DFT results

crystal, space group, functional, result
Li2CoGaF8, Cmmm, r2SCAN+U, unit cell volume 250.6 Å³; number of atoms in the cell 24
La4ScAu2Bi, "I4/mcm, No. 140", r2SCAN+rVV10, volume of the conventional unit cell (32 atoms) 939.8 Å³
ScO(OH) (scandium oxyhydroxide), "Cmc2_1, No. 36", r2SCAN+D4, volume of the unit cell 168.0 Å³; number of atoms in the cell 16
SrPbHfTiO6, "Pmmm, No. 47", MACE-MPA-0 (machine-learned potential), volume of the conventional unit cell 133.4 Å³; number of atoms in the cell 10